Computed values

We ran r2SCAN+U on K3Mg2NiF9 (P-3m1) and found that its largest spin moment within a sphere is 1.76 μB.
We ran r²SCAN on BiMn2GaS6 (P21/m) and found that its largest spin moment within a sphere is 3.93 μB.
When Na2MnBr2Cl2 (Cmmm) is calculated with r2SCAN+U+rVV10, the largest spin moment within a sphere is 4.51 μB.
We ran r²SCAN on CrIr2 (Pnma) and found that its largest spin moment within a sphere is 2.07 μB and its best other order less best altermagnet is -24 meV per magnetic atom.
When CaVAs2O7 (P21/c) is calculated with r2SCAN+U, the largest spin moment within a sphere is 0.71 μB and the best other order less best altermagnet is -0.6 meV per magnetic atom.
We ran r²SCAN on Rb2NaCrH6 (Fm-3m) and found that its largest spin moment within a sphere is 2.22 μB.
We ran r2SCAN+U on NiSnO3 (R3c) and found that its largest spin moment within a sphere is 1.68 μB, its mean spin splitting in the top 1 eV of filled states is 0.028 eV, its mean spin splitting in the bottom 1 eV of empty states is 0.00 eV and its best other order less best altermagnet is 5.3 meV per magnetic atom.
When Cu2(AsO4)Cl (P21/m) is calculated with r2SCAN+U, the largest spin moment within a sphere is 0.72 μB and the best other order less best altermagnet is -9.2 meV per magnetic atom.
We ran r2SCAN+rVV10 on TiVBi (I4/mmm) and found that its largest spin moment within a sphere is 1.49 μB.
We ran r2SCAN+U on Sr2AlWO6 (I4/mmm) and found that its largest spin moment within a sphere is 0.41 μB.
We ran r2SCAN+U on NiMnP2O7 (C2) and found that its largest spin moment within a sphere is 4.24 μB.
We ran r²SCAN on VCrP2 (Pmc21) and found that its largest spin moment within a sphere is 2.44 μB and its best other order less best altermagnet is -70 meV per magnetic atom.
When Ca5Ge2As2 (Cmce) is calculated with r2SCAN+rVV10, the largest spin moment within a sphere is 0.16 μB and the best other order less best altermagnet is -2.4 meV per magnetic atom.
When C14H14MnN4O4 (Iba2) is calculated with r2SCAN+rVV10, the largest spin moment within a sphere is 4.13 μB, the mean spin splitting in the top 1 eV of filled states is 0.003 eV, the mean spin splitting in the bottom 1 eV of empty states is 0.005 eV and the best other order less best altermagnet is 0.0 meV per magnetic atom.
When La2MnO6 (C2/c) is calculated with r2SCAN+U, the largest spin moment within a sphere is 0.87 μB.
We ran r²SCAN on VAgAu4 (Pmmm) and found that its largest spin moment within a sphere is 2.33 μB.
We ran r²SCAN on NaRu(CO3)2 (R-3) and found that its largest spin moment within a sphere is 0.64 μB.
When K2NaNpSe4 (P2/m) is calculated with r2SCAN+rVV10, the largest spin moment within a sphere is 2.63 μB.
When CrRh6Cu (P4/mmm) is calculated with r²SCAN, the largest spin moment within a sphere is 2.47 μB.
We ran r²SCAN on La2MnRh4Ge3 (P-4m2) and found that its largest spin moment within a sphere is 3.77 μB.
When SrCuP2O7 (P21/c) is calculated with r2SCAN+U, the largest spin moment within a sphere is 0.75 μB, the mean spin splitting in the top 1 eV of filled states is 0.010 eV and the mean spin splitting in the bottom 1 eV of empty states is 0.00 eV.
When WCrP2 (Imm2) is calculated with r²SCAN, the largest spin moment within a sphere is 2.10 μB.
When La6CrGe2S14 (P1) is calculated with r²SCAN, the largest spin moment within a sphere is 3.37 μB.
When K2TiCl4F (P4/mmm) is calculated with r2SCAN+U+rVV10, the largest spin moment within a sphere is 0.69 μB.
When K3YU2Se6 (C2/m) is calculated with r2SCAN+rVV10, the largest spin moment within a sphere is 2.67 μB.
We ran r2SCAN+rVV10 on MnGeS3 (P21/c) and found that its largest spin moment within a sphere is 4.20 μB and its best other order less best altermagnet is -31 meV per magnetic atom.
We ran r²SCAN on Ti3Sb (Pmmn) and found that its largest spin moment within a sphere is 0.84 μB.
We ran r2SCAN+rVV10 on TlCuPu2Se4 (Cmcm) and found that its largest spin moment within a sphere is 4.80 μB.
We ran r2SCAN+U on LaFeTeO6 (P-31c) and found that its largest spin moment within a sphere is 4.02 μB.
When Hf2Mn3Ru (P63/mmc) is calculated with r²SCAN, the largest spin moment within a sphere is 2.92 μB and the best other order less best altermagnet is -27 meV per magnetic atom.
When RbCeZnTe3 (Cmcm) is calculated with r2SCAN+rVV10, the largest spin moment within a sphere is 1.05 μB.
We ran r²SCAN on TiV2Pd9 (P4/mmm) and found that its largest spin moment within a sphere is 1.84 μB.